{"compound": "YCo3Si2", "space_group": "Imma, #74", "method": "r2SCAN meta-GGA", "shear modulus [GPa]": 118, "E [GPa]": 292, "Poisson's ratio": 0.23, "density [g/cm^3]": 6.70, "bulk modulus (K) [GPa]": 182, "universal anisotropic index": 0.05}
{"compound": "MgSrCaFeO6", "space_group": "F-43m, #216", "method": "DFT-LDA", "remark": "doubtful: the smearing may have much effect on the result", "magnetic moment [μB per atom]": 0.39}
{"compound": "Mg2NiRuGe2", "space_group": "Ibam, #72", "method": "r2SCAN meta-GGA", "color coordinate L*": 74, "a* (CIELAB colour)": 2, "CIE b*": 9, "CIE 1976 a,b chroma": 10}
{"compound": "InAlCrF6", "space_group": "C2, #5", "system": "evaluated at temperature T = 300 K", "method": "r2SCAN+U", "median v_g of heat-carrying phonons along the κ_max direction [km/s]": 1.4, "median heat-carrier lifetime in the most thermally conductive direction [ps]": 0.68}
{"compound": "thallium tungstate", "space_group": "P-3m1, #164", "method": "r2SCAN meta-GGA", "per-atom electron population of the occupied O(2p) states": 4.8, "centroid of the occupied O 2p PDOS (E_VBM = 0) [eV]": -2.37}
{"compound": "interface of Ba0.5Pb0.5HfO3 with SrHfO3 (substrate: BaSnO3(001))", "method": "a dielectric-dependent hybrid + SOC", "E_v(first layer) - E_v(second layer) [eV]": 0.815, "theoretical bandgap of the first layer [eV]": 4.457, "theoretical bandgap of the second layer [eV]": 6.383}
{"compound": "La4PSbAs2", "space_group": "Cmmm", "system": "-1.5% biaxial strain in the (001) plane", "method": "r2SCAN meta-GGA", "distance from antimony to the furthest atom in its first coordination sphere [Å]": 3.199, "out-of-plane strain ε_⊥ for the (001) orientation [%]": 1.081}
{"compound": "C2Cl4N3As", "space_group": "Cmcm, #63", "method": "DFT-LDA", "direction-averaged hole mass m_h (harmonic mean) [mₑ]": 1.446}
{"compound": "NdRhH6", "space_group": "R-3m, #166", "method": "r2SCAN meta-GGA", "per-atom electron population of the occupied Nd(5d) states": 1.7, "centroid of the occupied Nd 5d PDOS (E_VBM = 0) [eV]": -3.10, "per-atom electron population of the occupied Rh(4d) states": 8.2, "centroid of the occupied Rh 4d PDOS (E_VBM = 0) [eV]": -2.54, "per-atom electron population of the occupied H(1s) states": 1.1, "centroid of the occupied H 1s PDOS (E_VBM = 0) [eV]": -3.57}
{"compound": "(10-10) AlTaN2 surface", "space_group": "P6_3/mmc, #194", "method": "r2SCAN meta-GGA", "surface energy σ [J/m^2]": 2.54}
{"compound": "Co3As", "space_group": "Cmcm, #63", "method": "r2SCAN meta-GGA", "magnetic moment [μB per atom]": 1.17}
{"compound": "Tl2OsO5", "space_group": "P6_3/m, #176", "method": "r2SCAN meta-GGA", "shear modulus [GPa]": 11, "E [GPa]": 29}
{"compound": "Ge(110)–Zr5Si3 interface", "method": "r2SCAN meta-GGA", "interfacial energy γ [J/m^2]": 0.08}
{"compound": "amorphous SnGeS (atomic ratio Sn:Ge:S = 11:50:39)", "method": "r2SCAN meta-GGA", "remark": "a learned potential made the glass", "zero-frequency dielectric constant": 22.8}
{"compound": "HgZn2S3", "space_group": "Cc", "method": "a search for surface states (r2SCAN+rVV10)", "remark": "may differ on a face or cut of like energy", "theoretical in-gap extent of unoccupied surface states below the bulk CBM [eV]": 0.00, "theoretical band gap narrowing due to occupied surface states [eV]": 0.04, "theoretical portion of the bandgap spanned by surface states [eV]": 0.04}
{"compound": "KMnPuSe3", "space_group": "Cmcm, #63", "method": "r2SCAN+rVV10", "nearest-neighbour Mn–Se distance [Å]": 2.48, "nearest-neighbour Pu–Se distance [Å]": 2.92, "nearest-neighbour K–Se distance [Å]": 3.33}
{"compound": "YScO3(001) [Pnma] on KMgF3(110) [Pm-3m]", "method": "r2SCAN+rVV10", "work of separation [J/m^2]": 2.14, "shortest nearest-neighbor distance across the interface [Å]": 2.01, "dipole-induced potential shift at the interface [eV]": 0.156}
{"compound": "Al2SbAs", "space_group": "P-4m2", "system": "Sb on Al's site", "method": "HSE06 hybrid DFT", "(2+/+) double donor level above the valence band [eV]": 0.61, "(2+/+) double donor level below the conduction band [eV]": 0.77, "(+/0) donor level above the valence band [eV]": 1.02, "(+/0) donor level below the conduction band [eV]": 0.36}
{"compound": "RhCuAl4", "space_group": "C2/m, #12", "method": "MS2", "density of states within about 0.2 eV of the Fermi energy [states/eV per atom]": 0.296}
{"compound": "Sc6NiAl2", "space_group": "P-62m, #189", "method": "r2SCAN meta-GGA", "interband ε_2 at 3 eV": 11, "interband ε_2 at 5 eV": 5.1}
{"compound": "PbTmInBr6", "space_group": "P-31c", "method": "r2SCAN+rVV10", "remark": "4f levels left out", "ΔE_hull [meV atom⁻¹]": 35, "density [g/cm^3]": 4.96, "formation enthalpy with spin-orbit coupling [eV per atom]": -1.399}
{"compound": "BiF3(101) [Pnma] on MnTe(0001) [P6_3/mmc]", "method": "r2SCAN+rVV10", "work of separation [J/m^2]": 0.92, "shortest nearest-neighbor distance across the interface [Å]": 2.03, "dipole-induced potential shift at the interface [eV]": -0.49}
{"compound": "amorphous Al2MgO4", "system": "Si substitutional on Al", "method": "HSE06 hybrid DFT", "remark": "this method missed its lab check; a learned potential made the glass", "site-to-site standard deviation of the vertical transition level (-1 → 0) relative to the valence band maximum [eV]": 0.60}
{"compound": "Rb2USb3O12", "space_group": "R-3m, #166", "method": "r2SCAN meta-GGA", "Fermi-level DOS projected onto U 6d orbitals (per eV per U atom)": 0.012, "Fermi-level DOS projected onto U 5f orbitals (per eV per U atom)": 0.16, "Fermi-level DOS projected onto Sb 5s orbitals (per eV per Sb atom)": 0.004, "Fermi-level DOS projected onto Sb 5p orbitals (per eV per Sb atom)": 0.010, "Fermi-level DOS projected onto O 2p orbitals (per eV per O atom)": 0.51}